First-principles data

Q: What does r²SCAN with HSE06 band edges give for the point defect N(S) in Cu2ZnSiTeS3 (space group No. 8) (2a (0.86, 0, 0.71), allowed μi giving the lowest defect ΔHf) (remark: further charges may be stable)?
A: The formation energy ΔEf with the Fermi level at the center of the bandgap is 2.13 eV.

Task: estimate the r²SCAN with HSE06 band edges result for the point defect P(Si) in La4SiO8 (space group No. 62) (optimal growth conditions for forming the defect).
Answer: formation energy ΔEf with the Fermi level at the center of the bandgap -0.33 eV

Q: What does r²SCAN with HSE06 band edges give for the point defect Sn(Bi) in Bi25GaO39 (space group No. 1) (1a (0.25, 0.07, 0.58), allowed μi giving the lowest defect ΔHf)?
A: The formation energy ΔEf with the Fermi level at the center of the bandgap is 1.06 eV.

Task: estimate the r²SCAN with HSE06 band edges result for the point defect Sr(Ca) in SrCa5S6 (space group No. 12) (Wyckoff site 4g, x = 0, y = 0.33, z = 0, growth conditions minimizing the defect's E_form).
Answer: formation energy ΔEf with the Fermi level at the center of the bandgap 0.09 eV

Task: estimate the r²SCAN with HSE06 band edges result for the point defect Cl(O) in orthorhombic SrSnO3 (space group No. 62) (4c position, (x, y, z) = (0.49, 0.25, 0.57), growth chemical potentials minimizing the defect's E_form) (remark: further charges may be stable).
Answer: formation energy ΔEf with the Fermi level at the center of the bandgap 1.60 eV

Task: estimate the r²SCAN with HSE06 band edges result for the point defect H(i) in 24R-SiC (optimal growth conditions for forming the defect).
Answer: formation energy ΔEf with the Fermi level at the center of the bandgap 2.57 eV

Q: What does r²SCAN with HSE06 band edges give for B on Si's site in Al2Si2O7 (space group C2/c) (in the growth that favours it most) (remark: further charges may be stable)?
A: The formation energy ΔEf with the Fermi level at the center of the bandgap is 0.88 eV.

Q: What does r²SCAN with HSE06 band edges give for the point defect Ni(Te) in CaTe2O5 (space group No. 14) (crystallographic site 4e at (0.35, 0.14, 0.49), synthesis conditions most favoring the defect)?
A: The formation energy ΔEf with the Fermi level at the center of the bandgap is 1.69 eV.

Task: estimate the r²SCAN+rVV10 with HSE06 band edges result for the point defect F(S) in 1T-SnS2 (optimal growth conditions for forming the defect) (remark: further charges may be stable).
Answer: formation energy ΔEf with the Fermi level at the center of the bandgap 0.17 eV

Q: What does r²SCAN+rVV10 with HSE06 band edges give for the point defect Re(Mo) in 3R-MoS2 (space group No. 160) (optimal growth conditions for forming the defect)?
A: The formation energy ΔEf with the Fermi level at the center of the bandgap is 0.73 eV.

Q: What does r²SCAN+rVV10 with HSE06 band edges give for the point defect Bi(Ac) in Rb3Ac2BiS6 (space group No. 12) (optimal growth conditions for forming the defect) (remark: further charges may be stable)?
A: The formation energy ΔEf with the Fermi level at the center of the bandgap is -0.01 eV.

Q: What does r²SCAN with HSE06 band edges give for the point defect O(i) in Ga7AlO12 (space group No. 2) (optimal growth conditions for forming the defect) (remark: further charges may be stable)?
A: The formation energy ΔEf with the Fermi level at the center of the bandgap is 3.41 eV.

Task: estimate the r²SCAN with HSE06 band edges result for the point defect F(O) in Sb4O4(SO4)(OH)2 (space group No. 29) (lattice site 4a (0.12 0.49 0.59), host decomposition products as atomic reservoirs) (remark: further charges may be stable).
Answer: formation energy ΔEf with the Fermi level at the center of the bandgap 0.89 eV

Q: What does r²SCAN+rVV10 with HSE06 band edges give for the point defect O(i) in TeO2 (space group No. 15) (optimal growth conditions for forming the defect) (remark: further charges may be stable)?
A: The formation energy ΔEf with the Fermi level at the center of the bandgap is 1.68 eV.

Task: estimate the r²SCAN with HSE06 band edges result for Co on Cu's site in CaCuAs (space group P63/mmc) (in the growth that favours it most) (remark: further charges may be stable).
Answer: formation energy ΔEf with the Fermi level at the center of the bandgap 0.53 eV

Task: estimate the r²SCAN with HSE06 band edges result for F on S's site in CuInSiS4 (space group I-4) (in the growth that favours it most).
Answer: formation energy ΔEf with the Fermi level at the center of the bandgap 1.18 eV

Q: What does r²SCAN+rVV10 with HSE06 band edges give for the point defect Cr(Ti) in Ba2TiS4 (space group No. 11) (optimal growth conditions for forming the defect)?
A: The formation energy ΔEf with the Fermi level at the center of the bandgap is 0.33 eV.

Task: estimate the r²SCAN with HSE06 band edges result for the point defect O(S) in skutterudite Co2Ge3S3 (18f position, fractional coordinates 0.05, 0.45, 0.1, synthesis conditions most favouring the defect) (remark: further charges may be stable).
Answer: formation energy ΔEf with the Fermi level at the center of the bandgap 1.43 eV

Q: What does r²SCAN with HSE06 band edges give for the point defect Te(i) in Cu2HfTe3 (space group No. 12) (optimal growth conditions for forming the defect) (remark: further charges may be stable)?
A: The formation energy ΔEf with the Fermi level at the center of the bandgap is 2.01 eV.

Task: estimate the r²SCAN with HSE06 band edges result for the point defect H(i) in OsSbSe (space group No. 14) (optimal growth conditions for forming the defect).
Answer: formation energy ΔEf with the Fermi level at the center of the bandgap 1.50 eV

Task: estimate the r²SCAN with HSE06 band edges result for Li vacancy in Li2HfF6 (space group P-31m) (in the growth that favours it most).
Answer: formation energy ΔEf with the Fermi level at the center of the bandgap -0.87 eV

Q: What does r²SCAN with HSE06 band edges give for the point defect Co(Nb) in Cu3NbSe2S2 (space group No. 35) (optimal growth conditions for forming the defect)?
A: The formation energy ΔEf with the Fermi level at the center of the bandgap is 0.77 eV.

Q: What does r²SCAN+rVV10 with HSE06 band edges give for the point defect H(i) in BaAgAs (space group No. 194) (optimal growth conditions for forming the defect)?
A: The formation energy ΔEf with the Fermi level at the center of the bandgap is 0.86 eV.

Task: estimate the r²SCAN+rVV10 with HSE06 band edges result for the point defect Br(Te) in Bi3SbTe6 (space group No. 166) (3a (0, 0, 0), allowed μi giving the lowest defect ΔHf) (remark: further charges may be stable).
Answer: formation energy ΔEf with the Fermi level at the center of the bandgap 0.26 eV

Q: What does r²SCAN with HSE06 band edges give for the point defect O(P) in Ag2Cd3P10 (space group No. 160) (9b lattice site, (x, y, z) = (0.18, 0.82, 0.24), growth limit where this defect forms most easily) (remark: further charges may be stable)?
A: The formation energy ΔEf with the Fermi level at the center of the bandgap is 2.10 eV.

Q: What does r²SCAN with HSE06 band edges give for F on Te's site in La2Cu2O2TeS (space group P4mm) (in the growth that favours it most)?
A: The formation energy ΔEf with the Fermi level at the center of the bandgap is 1.57 eV.

Task: estimate the r²SCAN+rVV10 with HSE06 band edges result for the point defect Va(Mg) in chalcopyrite MgSnAs2 (optimal growth conditions for forming the defect) (remark: further charges may be stable).
Answer: formation energy ΔEf with the Fermi level at the center of the bandgap 1.98 eV

Q: What does r²SCAN with HSE06 band edges give for the point defect Cu(Mg) in cubic Mg2Ge (optimal growth conditions for forming the defect)?
A: The formation energy ΔEf with the Fermi level at the center of the bandgap is 0.88 eV.

Task: estimate the r²SCAN with HSE06 band edges result for the point defect F(O) in BiCuW2O8 (space group No. 2) (2i site at (0.5, 0.73, 0.92), under the growth conditions most favorable for the defect) (remark: further charges may be stable).
Answer: formation energy ΔEf with the Fermi level at the center of the bandgap 1.07 eV

Q: What does r²SCAN+rVV10 with HSE06 band edges give for the point defect La(Cu) in La3CuSnSe7 (space group No. 173) (optimal growth conditions for forming the defect) (remark: further charges may be stable)?
A: The formation energy ΔEf with the Fermi level at the center of the bandgap is 2.44 eV.

Task: estimate the r²SCAN with HSE06 band edges result for the point defect Ca(Zr) in ferroelectric orthorhombic ZrO2 (optimal growth conditions for forming the defect) (remark: further charges may be stable).
Answer: formation energy ΔEf with the Fermi level at the center of the bandgap 0.15 eV

Q: What does r²SCAN with HSE06 band edges give for N on S's site in defect chalcopyrite ZnGa2S4 (space group I-4) (in the growth that favours it most)?
A: The formation energy ΔEf with the Fermi level at the center of the bandgap is 2.08 eV.